formula & space group & case & functional & ε_⊥ (normal to the (0001) plane) [%] \\
\hline
TiCu2Al & P6_3/mmc, no. 194 & +1.5% biaxial strain in the (0001) plane & r2SCAN & -0.719 \\
Pb2GeSn & P3m1 & -1.6% biaxial strain in the (0001) plane & r2SCAN & 0.887 \\
Zr3Se5Te & R3, no. 146 & -4.5% biaxial strain in the (0001) plane & r2SCAN+D3(BJ) & 1.922 \\
Cs2SnHgBr6 & R-3, no. 148 & +1.2% biaxial strain in the (0001) plane & HSE06 & -1.438 \\
La2Rh3Ge & R-3m & -4.5% biaxial strain in the (0001) plane & r2SCAN & 4.120 \\
Ni2CuIn2 & P-3m1, no. 164 & +3% biaxial strain in the (0001) plane & r2SCAN & -1.961 \\
Sc2InN3 & P-3m1, no. 164 & -2.4% biaxial strain in the (0001) plane & r2SCAN & 1.189 \\